Calculations on Sr2NdCu2GaO7 in Ima2, no. 46 with r²SCAN yield a modulus of rigidity of 62.3 GPa, a Young's modulus E of 160 GPa, a Poisson's ratio ν of 0.29, a volumetric mass density of 6.04 g/cc, an incompressibility K of 125 GPa and an A^U of 0.12. Calculations on LiNb3O8 in P21/c with r²SCAN yield a modulus of rigidity of 61.3 GPa, a Young's modulus E of 154 GPa, a Poisson's ratio ν of 0.26, a volumetric mass density of 4.99 g/cc, an incompressibility K of 106 GPa and an A^U of 0.14. Calculations on BaIrGe in P4/nmm, no. 129 with r2SCAN+rVV10 yield a modulus of rigidity of 22.7 GPa, a Young's modulus E of 55.6 GPa, a Poisson's ratio ν of 0.23, a volumetric mass density of 7.89 g/cc, an incompressibility K of 24.2 GPa and an A^U of 5.4. Calculations on LaNi3PtB in P6/mmm, no. 191 with r²SCAN yield a modulus of rigidity of 67.9 GPa, a Young's modulus E of 179 GPa, a Poisson's ratio ν of 0.32, a volumetric mass density of 10.4 g/cc, an incompressibility K of 167 GPa and an A^U of 0.17. Calculations on GeSb2Te4 in Pbam with r2SCAN+rVV10 yield a modulus of rigidity of 7.8 GPa, a Young's modulus E of 20.8 GPa, a Poisson's ratio ν of 0.33, a volumetric mass density of 5.88 g/cc, an incompressibility K of 18.6 GPa and an A^U of 8.8. When GeSb2Te4 (stable, layered, R-3m) is measured, the density is 6.467 g/cm³ (calculated from lattice parameters). With r²SCAN, we obtain for Cs2NaAu3(CN)6 in P63/mmc, no. 194 a modulus of rigidity of 5.3 GPa, a Young's modulus E of 14.4 GPa, a Poisson's ratio ν of 0.35, a volumetric mass density of 4.44 g/cc, an incompressibility K of 13.5 GPa and an A^U of 8.0. With r2SCAN+D4, we obtain for MoS in P63/m a modulus of rigidity of 22 GPa and a Young's modulus E of 55 GPa. With r²SCAN, we obtain for Pd5BiSe in P4/mmm, no. 123 a modulus of rigidity of 23.5 GPa, a Young's modulus E of 66.5 GPa, a Poisson's ratio ν of 0.42, a volumetric mass density of 11.1 g/cc, an incompressibility K of 133 GPa and an A^U of 0.69. Calculations on Sr2Au2Bi3 in C2/m, no. 12 with r2SCAN+rVV10 yield a modulus of rigidity of 22.0 GPa, a Young's modulus E of 58.3 GPa, a Poisson's ratio ν of 0.32, a volumetric mass density of 9.90 g/cc, an incompressibility K of 54.5 GPa and an A^U of 0.36. With r²SCAN, we obtain for Rh3Ir5 in Pmm2, no. 25 a modulus of rigidity of 210 GPa, a Young's modulus E of 524 GPa, a Poisson's ratio ν of 0.24, a volumetric mass density of 18.8 g/cc, an incompressibility K of 342 GPa and an A^U of 0.20. With r²SCAN, we obtain for Zr4FeCo3 in I4/mmm, no. 139 a modulus of rigidity of 66.5 GPa, a Young's modulus E of 171 GPa, a Poisson's ratio ν of 0.28, a volumetric mass density of 7.54 g/cc, an incompressibility K of 131 GPa and an A^U of 0.08. Calculations on KSnAsS5 in Pbam with r2SCAN+rVV10 yield a modulus of rigidity of 8.6 GPa, a Young's modulus E of 22.8 GPa, a Poisson's ratio ν of 0.32, a volumetric mass density of 3.13 g/cc, an incompressibility K of 20.6 GPa and an A^U of 3.9. With r2SCAN+U, we obtain for Sm2CuO4 in Cmce a modulus of rigidity of 59 GPa and a Young's modulus E of 154 GPa. With r²SCAN, we obtain for Na3UN3 in I4/mcm, no. 140 a modulus of rigidity of 56 GPa and a Young's modulus E of 137 GPa. Calculations on NaZn2Ta2F15 in P2/c, no. 13 with r²SCAN yield a modulus of rigidity of 10 GPa and a Young's modulus E of 24 GPa. With r²SCAN, we obtain for PrInO3 in Pnma, no. 62 a modulus of rigidity of 64.6 GPa, a Young's modulus E of 171 GPa, a Poisson's ratio ν of 0.32, a volumetric mass density of 7.27 g/cc, an incompressibility K of 161 GPa and an A^U of 0.12.